First-principles data

hybrid DFT (HSE06) gives Ag4NiAu (space group P4/mmm, No. 123) (on the lattice of Rh4NiAu) a lowest optical phonon frequency at Γ (imaginary shown as negative) of 74.92 cm^-1. hybrid DFT (HSE06) gives Cs2KMoF6 (space group Fm-3m, No. 225) a lowest optical phonon frequency at Γ (imaginary shown as negative) of 30.84 cm^-1. MACE-MPA-0 (machine-learned potential) gives HfSc2B6 (space group P6/mmm, No. 191) a lowest optical phonon frequency at Γ (imaginary shown as negative) of 188.7 cm^-1. DFT (LDA) predicts that L12 Pt3Ag (space group Pm-3m, No. 221) (+1.6% uniaxial strain along [001]) has a lowest optical phonon frequency at Γ (imaginary shown as negative) of 121.9 cm^-1. HISS gives TaCuGe (space group P63/mmc) (on the lattice of ZrCuGe) a lowest optical phonon frequency at Γ (imaginary shown as negative) of 84.00 cm^-1. DFT (r2SCAN) predicts that InAl3P3Sb (space group Pmm2, No. 25) has a lowest optical phonon frequency at Γ (imaginary shown as negative) of 67.17 cm^-1. DFT (r2SCAN) gives SrB2PtO6 (space group R-3, No. 148) a lowest optical phonon frequency at Γ (imaginary shown as negative) of 120.6 cm^-1, a ⟨ε_∞⟩ of 4.102, a mean long-wavelength refractive index of 2.025 and a birefringence (n_e − n_o) of -0.357. DFT (r2SCAN) predicts that MgGa2SiSb4 (space group I-42m, No. 121) has a lowest optical phonon frequency at Γ (imaginary shown as negative) of 56.41 cm^-1. r2SCAN+D3(BJ) predicts that SiH3I (space group Pmn21, No. 31) (at 3 GPa) has a lowest optical phonon frequency at Γ (imaginary shown as negative) of 55.68 cm^-1. hybrid DFT (HSE06) gives NbTaV (space group Imma, No. 74) (+4.5% shear strain between [100] and [001]) a lowest optical phonon frequency at Γ (imaginary shown as negative) of 98.91 cm^-1. hybrid DFT (HSE06) predicts that ScZrAl (space group I4mm, No. 107) has a lowest optical phonon frequency at Γ (imaginary shown as negative) of 191.2 cm^-1. DFT (r2SCAN) gives V3Fe (space group Pm-3n, No. 223) (-1.5% biaxial strain in the (001) plane) a lowest optical phonon frequency at Γ (imaginary shown as negative) of 183.6 cm^-1. DFT (r2SCAN) gives TaNb3V4Al4 (space group Pmm2, No. 25) (+1% biaxial strain in the (001) plane) a lowest optical phonon frequency at Γ (imaginary shown as negative) of 93.90 cm^-1. HSEsol predicts that Co2GaGe (space group Fm-3m, No. 225) has a lowest optical phonon frequency at Γ (imaginary shown as negative) of 212.3 cm^-1. PET-OMat-S (machine-learned potential) gives Rb2KTlI4 (space group P2/m) a lowest optical phonon frequency at Γ (imaginary shown as negative) of 22.09 cm^-1. DFT (r2SCAN) predicts that ZnAl2GeN4 (space group I-42m, No. 121) has a lowest optical phonon frequency at Γ (imaginary shown as negative) of 193.8 cm^-1, a ⟨ε_∞⟩ of 4.854, a mean long-wavelength refractive index of 2.203 and a birefringence (n_e − n_o) of -0.002.